Calculated properties

compound & space group & case & theory & remark & formation energy per atom [eV atom⁻¹] \\
\hline
Sr4Pd5P5 & Cmcm & - & DFT (r2SCAN) & - & -1.06 \\
MgWB$_4$ & Immm & - & DFT (r2SCAN) & - & -0.29 \\
Ta2TiC3 & Immm & - & MACE-MPA-0 (machine-learned potential) & - & -0.78 \\
NaRuO$_3$ & R$\bar{3}$c & - & DFT (r2SCAN) & not the ground state & -1.38 \\
KTlPuCl$_6$ & Cc & - & r²SCAN+U & - & -1.94 \\
LiTlPaTe$_3$ & P2$_1$/m & - & r²SCAN+rVV10 & - & -0.89 \\
Fe$_3$Zn & Pm$\bar{3}$m & - & MACE-MPA-0 (machine-learned potential) & - & 0.04 \\
Ga2SeS2 & Cm & - & hybrid DFT (HSE06) & - & -0.76 \\
La$_{12}$ScSn$_3$ & P4/mmm & - & DFT (r2SCAN) & - & -0.39 \\
LaAg$_2$In$_2$ & I4/mmm & - & hybrid DFT (HSE06) & doubtful: it includes the strain energy of another functional's geometry & -0.37 \\
Cr$_{12}$Pd$_3$Rh & Fm$\bar{3}$ & - & DFT (r2SCAN) & - & 0.43 \\
TlHg$_3$As$_2$Cl$_3$ & Pbcm & - & r²SCAN+rVV10 & - & -0.65 \\
ordered Hf$_{0.5}$Zr$_{0.5}$Nb$_2$N & P2$_1$/m & SL with (m, n) = (2, 2) & r²SCAN+SOC & doubtful: it includes the strain energy of another functional's geometry & -0.92 \\
TaGe2 & P6222 & - & DFT (LDA) & - & -0.33 \\
Zr2HfS4Se2 & Cm & - & vdW-DF2 & doubtful: it includes the strain energy of another functional's geometry & -1.65 \\
Mo4Co3 & P6/mmm & - & SOGGA & - & -0.02 \\
Pt$_3$Se$_4$ & R$\bar{3}$m & - & optB86b-vdW & - & -0.33 \\
BaEuZnS3 & Cmcm & - & r²SCAN+rVV10 & - & -1.94 \\
BiInSb$_2$Se$_6$ & Cm & - & DFT (LDA) & - & -0.32 \\
ordered In$_{0.5}$Al$_{0.5}$P$_{0.75}$Sb$_{0.25}$ & Cm & - & AM05 & doubtful: it includes the strain energy of another functional's geometry & -0.26 \\
WVSe$_3$Te & P3m1 & - & rVV10 & - & -0.42 \\
Ca3Cu4Ge4 & Immm & - & DFT (r2SCAN) & - & -0.46 \\
AgAl$_3$ & R$\bar{3}$m & - & DFT (r2SCAN) & - & -0.01 \\
Li$_2$CuRhO$_4$ & P2/m & - & DFT (r2SCAN) & - & -1.36 \\